Simulation summary

crystal & space group & theory & result \\
\hline
RbTh2Se6 & Immm & r²SCAN+rVV10 & electrons per atom (filled shells, Rb 4p) 6.0; band centre from the Fermi level (filled shells, Rb 4p) -11.26 eV; electrons per atom (filled shells, Th 6d) 2.3; electrons per atom (filled shells, Th 5f) 0.6; band centre from the Fermi level (filled shells, Th 5f) -2.13 eV; electrons per atom (filled shells, Se 4p) 4.4 \\
Sr5LaIn6 & Cmmm & DFT (r2SCAN) & electrons per atom (filled shells, La 5d) 2.2; band centre from the Fermi level (filled shells, La 5d) -1.89 eV; electrons per atom (filled shells, La 4f) 0.1; band centre from the Fermi level (filled shells, La 4f) -0.86 eV; electrons per atom (filled shells, In 5s) 1.5; band centre from the Fermi level (filled shells, In 5s) -5.21 eV \\
LaY5Al6 & Immm & DFT (r2SCAN) & electrons per atom (filled shells, La 5d) 2.5; band centre from the Fermi level (filled shells, La 5d) -2.10 eV; electrons per atom (filled shells, La 4f) 0.2; band centre from the Fermi level (filled shells, La 4f) -1.19 eV; electrons per atom (filled shells, Y 4d) 2.2; band centre from the Fermi level (filled shells, Y 4d) -2.11 eV \\
La3Pd7Au2 & R-3m & DFT (r2SCAN) & electrons per atom (filled shells, La 5d) 2.0; band centre from the Fermi level (filled shells, La 5d) -2.92 eV; electrons per atom (filled shells, La 4f) 0.2; band centre from the Fermi level (filled shells, La 4f) -2.46 eV; electrons per atom (filled shells, Pd 4d) 9.3; band centre from the Fermi level (filled shells, Pd 4d) -2.97 eV \\